First-principles data

ZnCoFe4O8 [F-43m, cubic]
functional: r2SCAN+U
total spin moment: 17.00 μB/formula unit